Calculated properties

Compound	Symmetry	Functional	Onset of fast impact ionization (II) by conduction electrons in one-shot GW [eV]	Computed G₀W₀ bandgap Eg entering the impact ionisation rates [eV]	G0W0 electron lifetime at 15 eV above the CBM [fs]	experiment
16H polytype of cadmium(II) iodide	#186	G₀W₀@r²SCAN	7.89	3.84	0.77	CdI2 (hexagonal): band gap 3.47 eV